PET-MAD, harmonic, at constant volume, on a structure that the potential relaxed and DFT didn't gives WNi3P4 [#187] a harmonic phonon heat capacity at 298 K calculated with a machine-learned potential of 176.0 J/(mol K). r²SCAN gives Sr2Rh4ZnSn3 [#115] an energy above the convex hull of 20 meV atom⁻¹, an atomisation energy per atom of 4.30 eV atom⁻¹, a D(EF) of 0.44 per eV per atom, a bare electronic specific heat coefficient γ of 10.3 mJ/(mol K²), a mass density of 7.83 g/cc and an E_form (SOC) of -0.635 eV atom⁻¹. r²SCAN gives La10Ge3P3 [P-62m] an energy above the convex hull of 99 meV atom⁻¹, an atomisation energy per atom of 4.84 eV atom⁻¹, a D(EF) of 0.98 per eV per atom, a bare electronic specific heat coefficient γ of 36.8 mJ/(mol K²) and a mass density of 6.11 g/cc. PBEsol+DMFT gives TiAgGa [#38] an electronic specific heat coefficient of 8.859 mJ/(mol K²).